First-principles data

Calculations on Y$_2$CuGeBi in P6$_3$/mmc, no. 194 with r2SCAN yield a magnetic moment of 0.00 μB per formula unit.
With PBE, we obtain for Mn$_2$Sb in P$\bar{6}$2m, no. 189 (remark: another spin order may be lower) a magnetic moment of 5.37 μB per formula unit.
With TASK, we obtain for CoAu$_2$CuSn$_2$ in Immm, no. 71 (remark: not the ground state; doubtful: the run may have ended in a false, metastable or unconverged electronic or spin state) a magnetic moment of 1.54 μB per formula unit.
Calculations on Ba$_3$MnTc$_2$O$_9$ in R$\bar{3}$m, no. 166 with r2SCAN+U yield a magnetic moment of 0.00 μB per formula unit.